Simulation summary

r²SCAN predicts that Ca3Ni2Sn4 (space group C2/m, #12) has a shear modulus of 28.9 GPa, a Young's modulus of 74.5 GPa, a Poisson ratio of 0.29, a density of 5.52 g/cm³, a hydrostatic bulk modulus of 58.0 GPa and a universal anisotropy index of 0.43.